{"compound": "Ti2Ni2K2O7", "space_group": "P-31m", "method": "r2SCAN+U", "K0 [GPa]": 110}